DFT results

AlB7P8 [P-6m2, #187] by MACE-MPA-0+D3(BJ) (machine-learned potential) (remark: doubtful: it relaxed to a cell whose proportions differ from the given one's by over 8%) => volume of the conventional unit cell 268.8 Å³, number of formula units Z 1, volume per atom 16.80 Å³